Computed values

We ran an optimally tuned hybrid with spin-orbit coupling on Hg3Sb2Se6 [I-43m, cubic] and found that its calculated VBM–CBM gap is 2.6 eV. When CaMgGe2O6 [C2/c] is calculated with DFT-r2SCAN, the calculated smallest direct band-gap energy Eg,dir is 4.18 eV. We ran r2SCAN+rVV10 on CuPtF6 [P-1, triclinic] and found that its largest local moment is 0.77 μ_B, its net magnetization is 0.12 T and its energy advantage of parallel spin alignment over the best alternative arrangement is 1 meV per magnetic atom. When Na3AsS4 [P-421c, tetragonal] is calculated with DFT-PBEsol, the E_f is -0.8 eV/atom. When Cs3OBr [P63/mmc, hexagonal] is calculated with r2SCAN+rVV10, the calculated Kane energy EP of the lowest direct interband transition is 0.28 eV. We ran DFT-PBE on antifluorite Li2Te [Fm-3m, cubic] and found that its bulk modulus B0 is 26 GPa. We ran DFT (LDA) on rock-salt CaTe [Fm-3m] (at 0.5 GPa) and found that its conduction-band effective mass is 0.29 mₑ. We ran r2SCAN+U on CrF3 [Fd-3m, cubic] and found that its mean atomic volume is 16 Å3/atom.